| Compound | Symmetry | System | Functional | Frequency at 50% cumulative lattice thermal conductivity for 100 nm grains [cm⁻¹] | Frequency at 90% cumulative lattice thermal conductivity for 100 nm grains [cm⁻¹] |
|---|---|---|---|---|---|
| marokite-type Mn$_3$O$_4$ | - | at 300 kelvin | r²SCAN+U | 107 | 406 |
| barium zirconium selenide (Ba$_4$ZrSe$_6$) | R$\bar{3}$c, No. 167 | at 300 kelvin | r²SCAN+rVV10 | 41 | 126 |
| K3Y2ScS6 | C2/m | at 300 K | r²SCAN+rVV10 | 75 | 161 |
| K$_2$Hf$_3$OF$_{12}$ | R$\bar{3}$m, No. 166 | at 300 kelvin | DFT-r2SCAN | 55 | 162 |
| orthorhombic SrTcO$_3$ | - | at 300 kelvin | DFT-r2SCAN | 125 | 572 |
| V3O7 | Pmmn | at 300 K | r²SCAN+U+rVV10 | 94 | 404 |
| double perovskite Sr$_2$CuWO$_6$ | - | at 300 kelvin | DFT-r2SCAN | 77 | 348 |
| Ag$_2$Al$_2$Te$_3$S | C2, No. 5 | at 300 kelvin | r²SCAN+rVV10 | 33 | 139 |